## Nb3Mo5 [Im-3m, cubic], gap: HSE06
an index that was given by hand results
remark: with an index that was given by hand
best focus (BF) difference between two pitches on the photomask: 9.4 nm
thickness needed to block 193 nm light to OD 3: 36 nm
image contrast of the mask's dense lines: 91.3 %
Re(ñ) of the film at 193 nm: 1.60
film extinction coefficient at 193 nm: 2.95